First-principles data

1. Ba₂ScRuO₆ (Fm3̄m, cubic): HSE06 (remark: not the ground state) net moment 3.0 μB/formula unit
2. Ca₂PtAu (Amm2, orthorhombic): r²SCAN net moment 0.00 μB/formula unit
3. Pt₅NiP (P4/mmm, tetragonal): vdW-DF net moment 0.00 μB/formula unit
4. Ca3LaCr2O8 (Amm2): r²SCAN (remark: another spin order may be lower) net moment 0.6 μB/formula unit
5. Sc4MgSb4Te (Immm): r2SCAN+rVV10 net moment 0.00 μB/formula unit
6. manganese chloride (Fm3̄m, cubic): LDA (remark: not the ground state) net moment 5.00 μB/formula unit
7. Sr₂Pd₃In (R3̄m, rhombohedral): r2SCAN+rVV10 net moment 0.00 μB/formula unit
8. orthorhombic lanthanum scandate (Pnma, orthorhombic): PBE0 net moment 0.00 μB/formula unit
9. MnFeAl2 (Fm-3m): HSE06 net moment 5.80 μB/formula unit
10. Ta₂V₂C₃ (C2/m, monoclinic): r²SCAN net moment 0.00 μB/formula unit
11. K₃RhGe (P2₁/m, monoclinic): r²SCAN net moment 0.00 μB/formula unit
12. YNp₂CN₂ (P4/nmm, tetragonal): r²SCAN (remark: the magnetic order is undecided) net moment 0.00 μB/formula unit
13. Li₂AgAlAs₂ (I4̄2d, tetragonal): r2SCAN+rVV10 net moment 0.00 μB/formula unit
14. FeCo₂Cd (P4/mmm, tetragonal): r²SCAN (remark: another spin order may be lower) net moment 6.51 μB/formula unit
15. LiYSiO₄ (Pnma, orthorhombic): r²SCAN net moment 0.00 μB/formula unit
16. gadolinium pyrogermanate (P1, triclinic): r²SCAN (remark: the magnetic order is undecided) net moment 0.00 μB/formula unit